Simulation summary

1. zinc-blende BP (F-43m): PBE volume of the unit cell 93.99 Å³, number of formula units Z 4, volume per atom 11.75 Å³
2. NbMn (Pm-3m, #221): LAK unit cell volume (2 atoms) 30.11 Å³